{"compound": "Mn3N", "space_group": "P6_322, hexagonal", "method": "SevenNet-l3i5 (machine-learned potential)", "volume [Å³ per atom]": 10.6}
{"compound": "SrMg5Se6", "space_group": "C2/m, monoclinic", "method": "HSE12", "calculated band gap [eV]": 3.38}
{"compound": "H4B2O4", "space_group": "P2_1/c, monoclinic", "method": "r2SCAN+rVV10", "mean electron effective mass [electron masses]": 1.50}
{"compound": "Y2Ti2Si2C", "space_group": "I4/mmm, tetragonal", "method": "r2SCAN meta-GGA", "log moment slope with log volume": 1.47, "hydrostatic bulk modulus [GPa]": 109}
{"compound": "SrIn2P2", "space_group": "P6_3/mmc, hexagonal", "system": "O_P", "method": "r2SCAN+rVV10 with HSE06 band edges", "transition level above valence band (-1/-3) [eV]": 0.95, "transition level below conduction band (-1/-3) [eV]": 0.07}
{"compound": "MnFeAlB2", "space_group": "Amm2, orthorhombic", "method": "r2SCAN meta-GGA", "field gradient Vzz (Mn) [×10²¹ V/m²]": -1.34, "field gradient's asymmetry (Mn)": 0.64, "quadrupole coupling size (Mn) [MHz]": 10.7, "highest NQR line (Mn) [MHz]": 2.99, "field gradient Vzz (Fe) [×10²¹ V/m²]": -0.64, "field gradient's asymmetry (Fe)": 0.44}
{"compound": "Ta5Nb4Cd3P6S6", "space_group": "P-62m, hexagonal", "method": "r2SCAN meta-GGA", "formation energy [eV per atom]": -1.01}
{"compound": "ordered Hf0.25Zr0.5Ti0.25S2", "space_group": "P2, monoclinic", "system": "atomically thin sheet, 2-layer slab", "method": "r2SCAN+D3(BJ)", "surface ionization energy [eV]": 6.59}
{"compound": "C14H18Cu2N2O14", "space_group": "P-1", "method": "r2SCAN+rVV10", "formation energy [eV per atom]": -0.66}
{"compound": "HfSiO4 glass", "system": "Cr_Si", "method": "HSE06 hybrid DFT", "remark": "this method missed its lab check; a learned potential made the glass; often inside a band", "standard deviation over sites of the vertical level above valence band (charge 0 to +1) [eV]": 0.20, "standard deviation over sites of the vertical level above valence band (charge -1 to -2) [eV]": 0.38}
{"compound": "Re7NiSi8", "space_group": "R3, rhombohedral", "method": "r2SCAN meta-GGA", "mean energy of a set of vacancies [eV]": 1.12}
{"compound": "SrPdAs2", "space_group": "Cmcm", "method": "r2SCAN meta-GGA", "absorption of a small sphere in water (400 to 700 nm) [μm²/μm³]": 26, "absorption of a small sphere in water (700 to 1350 nm) [μm²/μm³]": 7.0}
{"compound": "BaAu2InSn", "space_group": "P4/nmm", "system": "(110) surface, 9.8 Å film", "method": "r2SCAN meta-GGA", "surface energy [J/m²]": 0.63}
{"compound": "YPd2F8", "space_group": "C2/m, monoclinic", "method": "r2SCAN meta-GGA", "formation energy [eV per atom]": -2.44}
{"compound": "Co3RuSb8", "space_group": "P2/m, monoclinic", "method": "r2SCAN meta-GGA", "states at the Fermi level per eV per atom of its element (Co 3d)": 0.41, "states at the Fermi level per eV per atom of its element (Ru 4d)": 0.16, "states at the Fermi level per eV per atom of its element (Sb 5s)": 0.013, "states at the Fermi level per eV per atom of its element (Sb 5p)": 0.11}
{"compound": "SrBiO3", "space_group": "C2/c, monoclinic", "system": "hole-type charge carriers", "method": "r2SCAN+SOC", "remark": "The undoped crystal's own electrons and holes change the coefficient by 10 μV/K or more up to 10¹⁸ per cm³ at 600 K and up to 10¹⁹ at 900 K, and the second set's often at heavier doping and lower temperature too. Those values, of which some even have their sign reversed, hang on the gap, and on giving electrons and holes the same relaxation time. r2SCAN usually makes a gap too narrow. HSE06 gives these bands a gap of 1.29 eV", "highest power factor over relaxation time (300 K) [×10¹⁰ W/(m K² s)]": 26, "highest power factor over relaxation time (600 K) [×10¹⁰ W/(m K² s)]": 40, "highest power factor over relaxation time (900 K) [×10¹⁰ W/(m K² s)]": 48}
{"compound": "MgGeSbAs", "space_group": "P1, triclinic", "method": "GGA-PBEsol", "formation energy [eV per atom]": -0.06}
{"compound": "Ag2Au3Al", "space_group": "Cmmm", "method": "r2SCAN meta-GGA", "field gradient Vzz (Al) [×10²¹ V/m²]": 0.23, "field gradient's asymmetry (Al)": 0.97, "quadrupole coupling size (Al) [MHz]": 0.816, "highest NQR line (Al) [MHz]": 0.217}
{"compound": "Mg3AuGa", "space_group": "C2/m, monoclinic", "method": "r2SCAN meta-GGA", "resistivity times mean free path along worst axis [×10⁻¹⁶ Ω m²]": 21.9}
{"compound": "BiMnO3", "space_group": "Pnma", "system": "at 300 K", "method": "r2SCAN+U", "median free path (heat carriers) [nm]": 3.7, "median speed (heat carriers) [km/s]": 2.2, "median lifetime (heat carriers) [ps]": 2.7}
{"compound": "MgCoSn3", "space_group": "C2/m, monoclinic", "method": "r2SCAN meta-GGA", "mean interband ε2 from 800 to 2500 nm": 42}
{"compound": "Ca4(CN2)N2", "space_group": "Pnma, orthorhombic", "system": "N_i", "method": "HSE06 hybrid DFT", "transition level above valence band (-1/-3) [eV]": 2.18, "transition level below conduction band (-1/-3) [eV]": 0.61}
{"compound": "CsSrF3", "space_group": "R-3c, rhombohedral", "method": "HSE06 hybrid DFT", "calculated least direct gap [eV]": 8.50, "calculated band gap with spin-orbit coupling [eV]": 8.45}
{"compound": "ordered Ba0.25Sr0.75ZrO3", "space_group": "P-42m, tetragonal", "method": "r2SCAN meta-GGA", "calculated smallest direct gap [eV]": 4.141}
{"compound": "Fe2(SeO3)3", "space_group": "P6_3/m, hexagonal", "method": "r2SCAN+U", "net magnetic moment [μB per atom]": 0.00}
{"compound": "TiMnPtGa", "space_group": "F-43m", "method": "r2SCAN meta-GGA", "mean Bader charge (Ti) [e]": 1.36, "mean Bader charge (Mn) [e]": 0.24, "mean Bader charge (Pt) [e]": -1.72, "mean Bader charge (Ga) [e]": 0.11}
{"compound": "cation-ordered rock-salt Li3NbO4(110)/half-Heusler VFeSb(110) heterointerface", "method": "r2SCAN+rVV10 with HSE06 band edges", "valence offset (film less substrate) [eV]": -3.56, "conduction offset (film less substrate) [eV]": 0.476}
{"compound": "ScHfNiSi2", "space_group": "C2/m, monoclinic", "method": "r2SCAN meta-GGA", "interband ε2 (0.5 eV)": 37, "interband ε2 (0.75 eV)": 35, "interband ε2 (1 eV)": 31, "interband ε2 (1.25 eV)": 24, "interband ε2 (1.5 eV)": 19, "interband ε2 (2 eV)": 19}
{"compound": "MgHgCdSe3", "space_group": "P3m1, trigonal", "method": "PET-OMAD-S (machine-learned potential)", "bulk modulus [GPa]": 49}
{"compound": "Cs2NaTa3O9", "space_group": "P-3m1, trigonal", "method": "DD-r2SCANH", "calculated smallest direct gap [eV]": 3.804}
{"compound": "La2Cr2C3", "space_group": "C2/m", "method": "PET-OMat-S (machine-learned potential)", "lowest optical phonon at the zone centre (negative if imaginary) [cm⁻¹]": 80.95}
{"compound": "Ni5Se8", "space_group": "F-43m", "method": "r2SCAN meta-GGA", "absorption of a small sphere in water (400 to 700 nm) [μm²/μm³]": 22, "absorption of a small sphere in water (700 to 1350 nm) [μm²/μm³]": 5.8}